[PET-MAD-S 1.6 (machine-learned potential)] cubic YGaF6 (Fm-3m, #225): cell volume V (Z = 4) = 535.1 Å³, volume per atom = 16.72 Å³